Calculated properties

Q: What does r2SCAN+rVV10 give for amorphous Ta2O5-Y2O3-TiO2 (33 mol% Y2O3 and 11.3 mol% TiO2, balance Ta2O5) (remark: a learned potential made the glass; this method failed its lab check; its conductivities tend to be low)?
A: The Allen-Feldman thermal conductivity (600 K) is 0.905 W/(m K).

Q: What does DFT (r2SCAN) give for NiIrCu [P4/nmm]?
A: The bulk modulus is 228 GPa.

Task: estimate the DFT (r2SCAN) result for In2AlP2As [Cm] (at 1 GPa).
Answer: volume 24.4 Å³/atom

Q: What does DFT (r2SCAN) give for DyNiGe2 [Immm]?
A: The mean Bader charge (Dy) is 1.58 e, the mean Bader charge (Ni) is -0.55 e and the mean Bader charge (Ge) is -0.51 e.

Q: What does r2SCAN+U give for Co2InSnO6 [R3] (at 600 K)?
A: The frequency below which heat is carried in 100 nm grains (50%) is 84 cm-1 and the frequency below which heat is carried in 100 nm grains (90%) is 171 cm-1.

Task: estimate the DFT (r2SCAN) result for SrMg3(CO3)4 [R32] (at 300 K).
Answer: isochoric heat capacity 2.43 MJ/(m³ K)

Task: estimate the r2SCAN+rVV10 result for FeTaTe2 [P21/c].
Answer: mean Bader charge (Fe) 0.04 e, mean Bader charge (Ta) 1.09 e and mean Bader charge (Te) -0.57 e

Q: What does hybrid DFT (HSE06) give for HoY4N5 [I4/mmm] (remark: 4f levels left out)?
A: The computed least direct gap is 1.17 eV.